Within r2SCAN meta-GGA, BiYO3 (#161) is found to have a net magnetic moment of 0.00 μB/formula unit.

Within HSE06 hybrid DFT, MnNiF6 (#148) is found to have a net magnetic moment of 5.00 μB/formula unit.